Simulation summary

Task: estimate the DFT-r2SCAN result for rhombohedral silver zirconium phosphate (R-3c).
Answer: vibrational free energy (50 K) 86 meV/atom, vibrational free energy (100 K) 84 meV/atom, vibrational free energy (200 K) 73 meV/atom, vibrational free energy (298 K) 55 meV/atom, vibrational free energy (600 K) -30 meV/atom and vibrational free energy (1000 K) -195 meV/atom

Task: estimate the DFT-r2SCAN result for orthorhombic magnesium monoxide (Ibam).
Answer: vibrational free energy (50 K) 75 meV/atom, vibrational free energy (100 K) 75 meV/atom, vibrational free energy (200 K) 70 meV/atom, vibrational free energy (298 K) 59 meV/atom, vibrational free energy (600 K) -9 meV/atom and vibrational free energy (1000 K) -154 meV/atom

Task: estimate the r2SCAN+rVV10 result for orthorhombic Ba$_{2}$AuSe (Pmmn).
Answer: vibrational free energy (50 K) 13 meV/atom, vibrational free energy (100 K) 3 meV/atom, vibrational free energy (200 K) -33 meV/atom, vibrational free energy (298 K) -80 meV/atom, vibrational free energy (600 K) -270 meV/atom and vibrational free energy (1000 K) -582 meV/atom

Q: What does DFT-r2SCAN give for KSmP4O12 (C2/c)?
A: The vibrational free energy (50 K) is 94 meV/atom, the vibrational free energy (100 K) is 92 meV/atom, the vibrational free energy (200 K) is 83 meV/atom, the vibrational free energy (298 K) is 68 meV/atom, the vibrational free energy (600 K) is -9 meV/atom and the vibrational free energy (1000 K) is -162 meV/atom.

Q: What does DFT-r2SCAN give for triclinic BaGa$_{2}$SiS$_{6}$ (P1)?
A: The vibrational free energy (50 K) is 43 meV/atom, the vibrational free energy (100 K) is 39 meV/atom, the vibrational free energy (200 K) is 23 meV/atom, the vibrational free energy (600 K) is -124 meV/atom and the vibrational free energy (1000 K) is -342 meV/atom.

Task: estimate the DFT-r2SCAN result for NdTeF (P4/nmm).
Answer: vibrational free energy (50 K) 27 meV/atom, vibrational free energy (100 K) 22 meV/atom, vibrational free energy (200 K) 1 meV/atom, vibrational free energy (298 K) -32 meV/atom, vibrational free energy (600 K) -176 meV/atom and vibrational free energy (1000 K) -427 meV/atom

Task: estimate the r2SCAN+U+rVV10 result for Rb2LiNiCl6 (P-3m1).
Answer: vibrational free energy (50 K) 27 meV/atom, vibrational free energy (100 K) 21 meV/atom, vibrational free energy (200 K) -2 meV/atom, vibrational free energy (298 K) -37 meV/atom, vibrational free energy (600 K) -186 meV/atom and vibrational free energy (1000 K) -444 meV/atom

Task: estimate the DFT-r2SCAN result for NaBiO2 (C2/c).
Answer: vibrational free energy (50 K) 44 meV/atom, vibrational free energy (100 K) 40 meV/atom, vibrational free energy (200 K) 23 meV/atom, vibrational free energy (298 K) -3 meV/atom, vibrational free energy (600 K) -122 meV/atom and vibrational free energy (1000 K) -339 meV/atom

Q: What does r2SCAN+U give for rhombohedral bismuth iron oxide?
A: The vibrational free energy (50 K) is 55 meV/atom, the vibrational free energy (100 K) is 52 meV/atom, the vibrational free energy (200 K) is 40 meV/atom, the vibrational free energy (298 K) is 20 meV/atom, the vibrational free energy (600 K) is -81 meV/atom and the vibrational free energy (1000 K) is -271 meV/atom.

Task: estimate the DFT-r2SCAN result for trigonal ZnPtTeO$_{6}$ (P-31c).
Answer: vibrational free energy (50 K) 73 meV/atom, vibrational free energy (100 K) 72 meV/atom, vibrational free energy (200 K) 63 meV/atom, vibrational free energy (298 K) 49 meV/atom, vibrational free energy (600 K) -32 meV/atom and vibrational free energy (1000 K) -192 meV/atom

Q: What does DFT-r2SCAN give for YCu4Al8 (I4/mmm)?
A: The vibrational free energy (50 K) is 41 meV/atom, the vibrational free energy (100 K) is 39 meV/atom, the vibrational free energy (200 K) is 25 meV/atom, the vibrational free energy (298 K) is 2 meV/atom, the vibrational free energy (600 K) is -110 meV/atom and the vibrational free energy (1000 K) is -317 meV/atom.

Q: What does DFT-r2SCAN give for monoclinic Nb6C5 (C2/m)?
A: The vibrational free energy (50 K) is 71 meV/atom, the vibrational free energy (100 K) is 70 meV/atom, the vibrational free energy (200 K) is 63 meV/atom, the vibrational free energy (298 K) is 48 meV/atom, the vibrational free energy (600 K) is -31 meV/atom and the vibrational free energy (1000 K) is -191 meV/atom.

Task: estimate the DFT-r2SCAN result for hexagonal TiPtGa (P6$_{3}$/mmc).
Answer: vibrational free energy (50 K) 29 meV/atom, vibrational free energy (100 K) 25 meV/atom, vibrational free energy (200 K) 4 meV/atom, vibrational free energy (298 K) -27 meV/atom, vibrational free energy (600 K) -166 meV/atom and vibrational free energy (1000 K) -410 meV/atom

Q: What does DFT-r2SCAN give for tetragonal caesium uranate (I4/mmm)?
A: The vibrational free energy (50 K) is 43 meV/atom, the vibrational free energy (100 K) is 38 meV/atom, the vibrational free energy (200 K) is 19 meV/atom, the vibrational free energy (298 K) is -9 meV/atom, the vibrational free energy (600 K) is -136 meV/atom and the vibrational free energy (1000 K) is -363 meV/atom.

Task: estimate the r2SCAN+rVV10 result for monoclinic BaCuS$_{3}$ (P2$_{1}$).
Answer: vibrational free energy (50 K) 33 meV/atom, vibrational free energy (100 K) 28 meV/atom, vibrational free energy (200 K) 8 meV/atom, vibrational free energy (298 K) -23 meV/atom, vibrational free energy (600 K) -160 meV/atom and vibrational free energy (1000 K) -400 meV/atom

Q: What does DFT-r2SCAN give for orthorhombic La$_{3}$Pt$_{4}$Zn$_{4}$ (Immm)?
A: The vibrational free energy (50 K) is 18 meV/atom, the vibrational free energy (100 K) is 11 meV/atom, the vibrational free energy (200 K) is -18 meV/atom, the vibrational free energy (298 K) is -58 meV/atom, the vibrational free energy (600 K) is -227 meV/atom and the vibrational free energy (1000 K) is -511 meV/atom.

Q: What does DFT-r2SCAN give for monoclinic Ca$_{2}$AlNbO$_{6}$ (P2$_{1}$/c)?
A: The vibrational free energy (50 K) is 69 meV/atom, the vibrational free energy (100 K) is 69 meV/atom, the vibrational free energy (200 K) is 61 meV/atom, the vibrational free energy (298 K) is 47 meV/atom, the vibrational free energy (600 K) is -32 meV/atom and the vibrational free energy (1000 K) is -192 meV/atom.

Task: estimate the r2SCAN+U result for CaCo2F6 (P-31m).
Answer: vibrational free energy (50 K) 48 meV/atom, vibrational free energy (100 K) 46 meV/atom, vibrational free energy (200 K) 34 meV/atom, vibrational free energy (298 K) 14 meV/atom, vibrational free energy (600 K) -90 meV/atom and vibrational free energy (1000 K) -285 meV/atom

Task: estimate the DFT-r2SCAN result for Bi2(SO4)(TeO3)2 (C2/c).
Answer: vibrational free energy (50 K) 68 meV/atom, vibrational free energy (100 K) 65 meV/atom, vibrational free energy (200 K) 51 meV/atom, vibrational free energy (298 K) 30 meV/atom, vibrational free energy (600 K) -72 meV/atom and vibrational free energy (1000 K) -261 meV/atom

Task: estimate the DFT-r2SCAN result for tetragonal Ba$_{11}$In$_{6}$O$_{3}$ (I4/mcm).
Answer: vibrational free energy (50 K) 15 meV/atom, vibrational free energy (100 K) 6 meV/atom, vibrational free energy (200 K) -28 meV/atom, vibrational free energy (298 K) -73 meV/atom, vibrational free energy (600 K) -257 meV/atom and vibrational free energy (1000 K) -560 meV/atom

Q: What does DFT-r2SCAN give for orthorhombic Li$_{4}$SrCaSi$_{2}$O$_{8}$ (Pbcm)?
A: The vibrational free energy (50 K) is 82 meV/atom, the vibrational free energy (100 K) is 81 meV/atom, the vibrational free energy (200 K) is 75 meV/atom, the vibrational free energy (298 K) is 63 meV/atom, the vibrational free energy (600 K) is -9 meV/atom and the vibrational free energy (1000 K) is -156 meV/atom.

Task: estimate the DFT-r2SCAN result for hexagonal MoRu$_{3}$ (P6$_{3}$/mmc).
Answer: vibrational free energy (50 K) 33 meV/atom, vibrational free energy (100 K) 31 meV/atom, vibrational free energy (200 K) 15 meV/atom, vibrational free energy (298 K) -11 meV/atom, vibrational free energy (600 K) -134 meV/atom and vibrational free energy (1000 K) -357 meV/atom

Task: estimate the DFT-r2SCAN result for α-europium(II) metaborate.
Answer: vibrational free energy (50 K) 104 meV/atom, vibrational free energy (100 K) 103 meV/atom, vibrational free energy (200 K) 93 meV/atom, vibrational free energy (298 K) 77 meV/atom, vibrational free energy (600 K) 0.0 meV/atom and vibrational free energy (1000 K) -151 meV/atom

Q: What does DFT-r2SCAN give for LaCrO4(OH) (P21/c)?
A: The vibrational free energy (50 K) is 99 meV/atom, the vibrational free energy (100 K) is 97 meV/atom, the vibrational free energy (200 K) is 86 meV/atom, the vibrational free energy (298 K) is 68 meV/atom, the vibrational free energy (600 K) is -19 meV/atom and the vibrational free energy (1000 K) is -187 meV/atom.

Task: estimate the r2SCAN+rVV10 result for orthorhombic KGa$_{2}$Cl$_{7}$ (Pna2$_{1}$).
Answer: vibrational free energy (50 K) 30 meV/atom, vibrational free energy (100 K) 24 meV/atom, vibrational free energy (200 K) -1 meV/atom, vibrational free energy (298 K) -36 meV/atom, vibrational free energy (600 K) -185 meV/atom and vibrational free energy (1000 K) -442 meV/atom

Q: What does DFT-r2SCAN give for rhombohedral molybdic anhydride (R3c)?
A: The vibrational free energy (50 K) is 76 meV/atom, the vibrational free energy (100 K) is 74 meV/atom, the vibrational free energy (200 K) is 66 meV/atom, the vibrational free energy (298 K) is 50 meV/atom, the vibrational free energy (600 K) is -33 meV/atom and the vibrational free energy (1000 K) is -196 meV/atom.

Task: estimate the r2SCAN+U result for tetragonal MgNi$_{2}$O$_{4}$ (I4$_{1}$/a).
Answer: vibrational free energy (50 K) 75 meV/atom, vibrational free energy (100 K) 75 meV/atom, vibrational free energy (200 K) 69 meV/atom, vibrational free energy (298 K) 57 meV/atom, vibrational free energy (600 K) -14 meV/atom and vibrational free energy (1000 K) -162 meV/atom

Task: estimate the r2SCAN+rVV10 result for BiSiSe3 (R-3).
Answer: vibrational free energy (50 K) 30 meV/atom, vibrational free energy (100 K) 24 meV/atom, vibrational free energy (200 K) 0.0 meV/atom, vibrational free energy (298 K) -34 meV/atom, vibrational free energy (600 K) -183 meV/atom and vibrational free energy (1000 K) -438 meV/atom

Task: estimate the DFT-r2SCAN result for SrLaON (R3m).
Answer: vibrational free energy (50 K) 40 meV/atom, vibrational free energy (100 K) 37 meV/atom, vibrational free energy (200 K) 22 meV/atom, vibrational free energy (298 K) -4 meV/atom, vibrational free energy (600 K) -122 meV/atom and vibrational free energy (1000 K) -338 meV/atom

Q: What does DFT-r2SCAN give for trigonal CaCd$_{2}$P$_{2}$ (P-3m1)?
A: The vibrational free energy (50 K) is 30 meV/atom, the vibrational free energy (100 K) is 26 meV/atom, the vibrational free energy (200 K) is 5 meV/atom, the vibrational free energy (298 K) is -26 meV/atom, the vibrational free energy (600 K) is -164 meV/atom and the vibrational free energy (1000 K) is -407 meV/atom.

Task: estimate the DFT-r2SCAN result for monoclinic PrEr$_{3}$S$_{6}$ (P2$_{1}$/m).
Answer: vibrational free energy (50 K) 34 meV/atom, vibrational free energy (100 K) 30 meV/atom, vibrational free energy (200 K) 13 meV/atom, vibrational free energy (298 K) -16 meV/atom, vibrational free energy (600 K) -145 meV/atom and vibrational free energy (1000 K) -375 meV/atom

Q: What does r2SCAN+rVV10 give for cubic Sr$_{2}$AuSb (Fm-3m)?
A: The vibrational free energy (50 K) is 13 meV/atom, the vibrational free energy (100 K) is 3 meV/atom, the vibrational free energy (200 K) is -32 meV/atom, the vibrational free energy (298 K) is -79 meV/atom, the vibrational free energy (600 K) is -269 meV/atom and the vibrational free energy (1000 K) is -581 meV/atom.